Simulation summary

Calculations on the (Li_Zn–V_Zn) defect complex in ZnSe (zinc monoselenide) with DFT-HSE06 (remark: Li_Zn–v_Zn can rearrange into a lower defect) yield a transition level above valence band (0/-1) of 0.32 eV, a transition level below conduction band (0/-1) of 2.09 eV, a transition level above valence band (-1/-2) of 1.15 eV, a transition level below conduction band (-1/-2) of 1.27 eV, a transition level above valence band (-2/-3) of 1.36 eV and a transition level below conduction band (-2/-3) of 1.06 eV. Calculations on Ge on Al's site next to Sc on Al's site in wurtzite AlN (P63mc) with PBE0 yield a transition level above valence band (+1/-1) of 4.99 eV.